DFT results

r²SCAN run on triclinic barium zinc diphosphate [P-1] finished: root-mean-square displacement of phosphorus atoms along a at 298 K = 0.078 Å, r.m.s. amplitude of vibration of phosphorus parallel to the b axis at 298 K = 0.090 Å, rms vibrational amplitude of phosphorus in the c direction at 298 K = 0.077 Å, root-mean-square displacement of oxygen atoms along a at 298 K = 0.104 Å, r.m.s. amplitude of vibration of oxygen parallel to the b axis at 298 K = 0.114 Å, rms vibrational amplitude of oxygen in the c direction at 298 K = 0.099 Å
r²SCAN run on monoclinic SmSnF7 (samarium tin fluoride) [P21/c] finished: root-mean-square displacement of samarium atoms along a at 298 K = 0.072 Å, r.m.s. amplitude of vibration of samarium parallel to the b axis at 298 K = 0.077 Å, rms vibrational amplitude of samarium in the c direction at 298 K = 0.076 Å, root-mean-square displacement of tin atoms along a at 298 K = 0.077 Å, r.m.s. amplitude of vibration of tin parallel to the b axis at 298 K = 0.078 Å, rms vibrational amplitude of tin in the c direction at 298 K = 0.073 Å
r²SCAN run on monoclinic barium tellurate [P21/c] finished: root-mean-square displacement of oxygen atoms along a at 298 K = 0.110 Å, r.m.s. amplitude of vibration of oxygen parallel to the b axis at 298 K = 0.106 Å, rms vibrational amplitude of oxygen in the c direction at 298 K = 0.108 Å
r²SCAN+U run on orthorhombic Ba4Mn3O7(BO3) [Amm2] finished: root-mean-square displacement of barium atoms along a at 298 K = 0.072 Å, r.m.s. amplitude of vibration of barium parallel to the b axis at 298 K = 0.077 Å, rms vibrational amplitude of barium in the c direction at 298 K = 0.075 Å, root-mean-square displacement of manganese atoms along a at 298 K = 0.056 Å, r.m.s. amplitude of vibration of manganese parallel to the b axis at 298 K = 0.066 Å, rms vibrational amplitude of manganese in the c direction at 298 K = 0.063 Å
r²SCAN run on monoclinic Sr4LaO(BO3)3 [Cm] finished: root-mean-square displacement of strontium atoms along a at 298 K = 0.095 Å, r.m.s. amplitude of vibration of strontium parallel to the b axis at 298 K = 0.114 Å, rms vibrational amplitude of strontium in the c direction at 298 K = 0.091 Å, root-mean-square displacement of lanthanum atoms along a at 298 K = 0.082 Å, r.m.s. amplitude of vibration of lanthanum parallel to the b axis at 298 K = 0.112 Å, rms vibrational amplitude of lanthanum in the c direction at 298 K = 0.073 Å
r²SCAN run on orthorhombic CuCrHfS4 (copper chromium hafnium sulfide) [Imma] finished: root-mean-square displacement of copper atoms along a at 298 K = 0.099 Å, r.m.s. amplitude of vibration of copper parallel to the b axis at 298 K = 0.102 Å, rms vibrational amplitude of copper in the c direction at 298 K = 0.105 Å, root-mean-square displacement of chromium atoms along a at 298 K = 0.075 Å, r.m.s. amplitude of vibration of chromium parallel to the b axis at 298 K = 0.078 Å, rms vibrational amplitude of chromium in the c direction at 298 K = 0.080 Å
r²SCAN run on columbite-type calcium metaniobate finished: root-mean-square displacement of calcium atoms along a at 298 K = 0.082 Å, r.m.s. amplitude of vibration of calcium parallel to the b axis at 298 K = 0.090 Å, rms vibrational amplitude of calcium in the c direction at 298 K = 0.081 Å, root-mean-square displacement of niobium atoms along a at 298 K = 0.065 Å, r.m.s. amplitude of vibration of niobium parallel to the b axis at 298 K = 0.069 Å, rms vibrational amplitude of niobium in the c direction at 298 K = 0.061 Å
r²SCAN run on triclinic La2SiO4(CO3) [P-1] finished: root-mean-square displacement of lanthanum atoms along a at 298 K = 0.076 Å, r.m.s. amplitude of vibration of lanthanum parallel to the b axis at 298 K = 0.081 Å, rms vibrational amplitude of lanthanum in the c direction at 298 K = 0.073 Å, root-mean-square displacement of silicon atoms along a at 298 K = 0.067 Å, r.m.s. amplitude of vibration of silicon parallel to the b axis at 298 K = 0.068 Å, rms vibrational amplitude of silicon in the c direction at 298 K = 0.069 Å
r²SCAN run on CsIn3O5 [Pnma] finished: root-mean-square displacement of oxygen atoms along a at 298 K = 0.102 Å, r.m.s. amplitude of vibration of oxygen parallel to the b axis at 298 K = 0.089 Å, rms vibrational amplitude of oxygen in the c direction at 298 K = 0.097 Å
r²SCAN+rVV10 run on orthorhombic CsCoScSe3 (cesium cobalt scandium selenide) [Cmcm] finished: root-mean-square displacement of scandium atoms along a at 298 K = 0.093 Å, r.m.s. amplitude of vibration of scandium parallel to the b axis at 298 K = 0.120 Å, rms vibrational amplitude of scandium in the c direction at 298 K = 0.098 Å, root-mean-square displacement of selenium atoms along a at 298 K = 0.100 Å, r.m.s. amplitude of vibration of selenium parallel to the b axis at 298 K = 0.111 Å, rms vibrational amplitude of selenium in the c direction at 298 K = 0.100 Å
r²SCAN+U run on CsV(SO4)2 [P-3] finished: rms vibrational amplitude of cesium in the c direction at 298 K = 0.175 Å, √⟨u_⊥c²⟩ of Cs at 298 K = 0.137 Å, rms vibrational amplitude of vanadium in the c direction at 298 K = 0.113 Å, √⟨u_⊥c²⟩ of V at 298 K = 0.081 Å, rms vibrational amplitude of sulfur in the c direction at 298 K = 0.108 Å, √⟨u_⊥c²⟩ of S at 298 K = 0.088 Å
r²SCAN+rVV10 run on orthorhombic LiSrSb (lithium strontium antimonide) [Pnma] finished: root-mean-square displacement of lithium atoms along a at 298 K = 0.167 Å, r.m.s. amplitude of vibration of lithium parallel to the b axis at 298 K = 0.124 Å, rms vibrational amplitude of lithium in the c direction at 298 K = 0.128 Å, root-mean-square displacement of strontium atoms along a at 298 K = 0.099 Å, r.m.s. amplitude of vibration of strontium parallel to the b axis at 298 K = 0.104 Å, rms vibrational amplitude of strontium in the c direction at 298 K = 0.112 Å
r²SCAN run on ABW-type CsAlSiO4 finished: root-mean-square displacement of silicon atoms along a at 298 K = 0.083 Å, r.m.s. amplitude of vibration of silicon parallel to the b axis at 298 K = 0.080 Å, rms vibrational amplitude of silicon in the c direction at 298 K = 0.075 Å, root-mean-square displacement of oxygen atoms along a at 298 K = 0.118 Å, r.m.s. amplitude of vibration of oxygen parallel to the b axis at 298 K = 0.129 Å, rms vibrational amplitude of oxygen in the c direction at 298 K = 0.116 Å
r²SCAN+rVV10 run on monoclinic Sr4Te3Se [P2/c] finished: root-mean-square displacement of selenium atoms along a at 298 K = 0.105 Å, r.m.s. amplitude of vibration of selenium parallel to the b axis at 298 K = 0.105 Å, rms vibrational amplitude of selenium in the c direction at 298 K = 0.105 Å
r²SCAN run on SrCaIn4O8 [R3m] finished: rms vibrational amplitude of strontium in the c direction at 298 K = 0.088 Å, √⟨u_⊥c²⟩ of Sr at 298 K = 0.088 Å, rms vibrational amplitude of calcium in the c direction at 298 K = 0.074 Å, √⟨u_⊥c²⟩ of Ca at 298 K = 0.091 Å, rms vibrational amplitude of indium in the c direction at 298 K = 0.084 Å, √⟨u_⊥c²⟩ of In at 298 K = 0.075 Å
r²SCAN run on orthorhombic trilithium vanadate [Pnma] finished: root-mean-square displacement of lithium atoms along a at 298 K = 0.109 Å, r.m.s. amplitude of vibration of lithium parallel to the b axis at 298 K = 0.108 Å, rms vibrational amplitude of lithium in the c direction at 298 K = 0.122 Å, root-mean-square displacement of vanadium atoms along a at 298 K = 0.076 Å, r.m.s. amplitude of vibration of vanadium parallel to the b axis at 298 K = 0.075 Å, rms vibrational amplitude of vanadium in the c direction at 298 K = 0.077 Å
r²SCAN run on monoclinic Sr2Ti4O9F2 [C2/m] finished: root-mean-square displacement of strontium atoms along a at 298 K = 0.108 Å, r.m.s. amplitude of vibration of strontium parallel to the b axis at 298 K = 0.079 Å, rms vibrational amplitude of strontium in the c direction at 298 K = 0.114 Å, root-mean-square displacement of titanium atoms along a at 298 K = 0.069 Å, r.m.s. amplitude of vibration of titanium parallel to the b axis at 298 K = 0.063 Å, rms vibrational amplitude of titanium in the c direction at 298 K = 0.071 Å
r²SCAN run on BaHo2PdO5 [P4/mbm] finished: rms vibrational amplitude of oxygen in the c direction at 298 K = 0.083 Å, √⟨u_⊥c²⟩ of O at 298 K = 0.090 Å
r²SCAN run on orthorhombic Ag2HgSiS4 [Pmn21] finished: root-mean-square displacement of silver atoms along a at 298 K = 0.215 Å, r.m.s. amplitude of vibration of silver parallel to the b axis at 298 K = 0.180 Å, rms vibrational amplitude of silver in the c direction at 298 K = 0.171 Å, root-mean-square displacement of mercury atoms along a at 298 K = 0.184 Å, r.m.s. amplitude of vibration of mercury parallel to the b axis at 298 K = 0.186 Å, rms vibrational amplitude of mercury in the c direction at 298 K = 0.181 Å
r²SCAN run on PdAlCrO6 [P42nm] finished: rms vibrational amplitude of oxygen in the c direction at 298 K = 0.058 Å, √⟨u_⊥c²⟩ of O at 298 K = 0.068 Å
r²SCAN run on tetragonal intermetallic Zr2Ag [I4/mmm] finished: rms vibrational amplitude of zirconium in the c direction at 298 K = 0.087 Å, √⟨u_⊥c²⟩ of Zr at 298 K = 0.078 Å, rms vibrational amplitude of silver in the c direction at 298 K = 0.115 Å, √⟨u_⊥c²⟩ of Ag at 298 K = 0.111 Å
r²SCAN run on trigonal ThAg2P2 (thorium silver phosphide) [P-3m1] finished: rms vibrational amplitude of thorium in the c direction at 298 K = 0.079 Å, √⟨u_⊥c²⟩ of Th at 298 K = 0.070 Å, rms vibrational amplitude of silver in the c direction at 298 K = 0.108 Å, √⟨u_⊥c²⟩ of Ag at 298 K = 0.114 Å, rms vibrational amplitude of phosphorus in the c direction at 298 K = 0.081 Å, √⟨u_⊥c²⟩ of P at 298 K = 0.080 Å
r²SCAN run on CaAl2P2 [P63/mmc] finished: rms vibrational amplitude of calcium in the c direction at 298 K = 0.093 Å, √⟨u_⊥c²⟩ of Ca at 298 K = 0.087 Å, rms vibrational amplitude of aluminum in the c direction at 298 K = 0.083 Å, √⟨u_⊥c²⟩ of Al at 298 K = 0.089 Å, rms vibrational amplitude of phosphorus in the c direction at 298 K = 0.089 Å, √⟨u_⊥c²⟩ of P at 298 K = 0.079 Å
r²SCAN+U run on Mg2Ni3O8 [C2/m] finished: root-mean-square displacement of magnesium atoms along a at 298 K = 0.074 Å, r.m.s. amplitude of vibration of magnesium parallel to the b axis at 298 K = 0.071 Å, rms vibrational amplitude of magnesium in the c direction at 298 K = 0.081 Å, root-mean-square displacement of nickel atoms along a at 298 K = 0.060 Å, r.m.s. amplitude of vibration of nickel parallel to the b axis at 298 K = 0.053 Å, rms vibrational amplitude of nickel in the c direction at 298 K = 0.054 Å
r²SCAN run on rhombohedral Ba2EuTaO6 (barium europium tantalum oxide) [R-3] finished: rms vibrational amplitude of oxygen in the c direction at 298 K = 0.125 Å, √⟨u_⊥c²⟩ of O at 298 K = 0.110 Å
r²SCAN+rVV10 run on EuI2 [Pbca] finished: root-mean-square displacement of europium atoms along a at 298 K = 0.140 Å, r.m.s. amplitude of vibration of europium parallel to the b axis at 298 K = 0.142 Å, rms vibrational amplitude of europium in the c direction at 298 K = 0.126 Å, root-mean-square displacement of iodine atoms along a at 298 K = 0.150 Å, r.m.s. amplitude of vibration of iodine parallel to the b axis at 298 K = 0.150 Å, rms vibrational amplitude of iodine in the c direction at 298 K = 0.138 Å
r²SCAN+rVV10 run on monoclinic Ba2VSe4 (barium vanadium selenide) [P21/m] finished: root-mean-square displacement of barium atoms along a at 298 K = 0.127 Å, r.m.s. amplitude of vibration of barium parallel to the b axis at 298 K = 0.130 Å, rms vibrational amplitude of barium in the c direction at 298 K = 0.108 Å, root-mean-square displacement of vanadium atoms along a at 298 K = 0.108 Å, r.m.s. amplitude of vibration of vanadium parallel to the b axis at 298 K = 0.112 Å, rms vibrational amplitude of vanadium in the c direction at 298 K = 0.104 Å
r²SCAN+U run on tetragonal GaCrSnO6 (gallium chromium tin oxide) [P42nm] finished: rms vibrational amplitude of gallium in the c direction at 298 K = 0.058 Å, √⟨u_⊥c²⟩ of Ga at 298 K = 0.074 Å, rms vibrational amplitude of chromium in the c direction at 298 K = 0.054 Å, √⟨u_⊥c²⟩ of Cr at 298 K = 0.069 Å, rms vibrational amplitude of tin in the c direction at 298 K = 0.054 Å, √⟨u_⊥c²⟩ of Sn at 298 K = 0.066 Å
r²SCAN+rVV10 run on BaPdSe2 [Cmcm] finished: root-mean-square displacement of barium atoms along a at 298 K = 0.134 Å, r.m.s. amplitude of vibration of barium parallel to the b axis at 298 K = 0.102 Å, rms vibrational amplitude of barium in the c direction at 298 K = 0.141 Å, root-mean-square displacement of palladium atoms along a at 298 K = 0.104 Å, r.m.s. amplitude of vibration of palladium parallel to the b axis at 298 K = 0.121 Å, rms vibrational amplitude of palladium in the c direction at 298 K = 0.098 Å
r²SCAN+rVV10 run on 3R-MoS2 [R3m] finished: rms vibrational amplitude of molybdenum in the c direction at 298 K = 0.078 Å, √⟨u_⊥c²⟩ of Mo at 298 K = 0.058 Å, rms vibrational amplitude of sulfur in the c direction at 298 K = 0.082 Å, √⟨u_⊥c²⟩ of S at 298 K = 0.072 Å
r²SCAN run on orthorhombic La(CN2)F [Cmcm] finished: root-mean-square displacement of lanthanum atoms along a at 298 K = 0.069 Å, r.m.s. amplitude of vibration of lanthanum parallel to the b axis at 298 K = 0.083 Å, rms vibrational amplitude of lanthanum in the c direction at 298 K = 0.074 Å, root-mean-square displacement of carbon atoms along a at 298 K = 0.090 Å, r.m.s. amplitude of vibration of carbon parallel to the b axis at 298 K = 0.078 Å, rms vibrational amplitude of carbon in the c direction at 298 K = 0.082 Å
r²SCAN run on YMnS3 [Pnma] finished: root-mean-square displacement of sulfur atoms along a at 298 K = 0.096 Å, r.m.s. amplitude of vibration of sulfur parallel to the b axis at 298 K = 0.092 Å, rms vibrational amplitude of sulfur in the c direction at 298 K = 0.092 Å